First-principles data

Q: What does r²SCAN give for CaMg2Au4 [I4/mmm]?
A: The plasma energy is 5.4 eV, the root mean square Fermi speed is 0.88 ×10⁶ m/s, the coupling weighted logarithmic mean phonon energy is 9.2 meV, the coupling weighted root mean square phonon energy is 14 meV, the lambda times mean square phonon energy is 57 meV² and the phonon energy below which half of lambda lies is 7.8 meV.

Task: estimate the r2SCAN+rVV10 result for YbFe2O4 [R-3m].
Answer: cohesive energy 5.64 eV per atom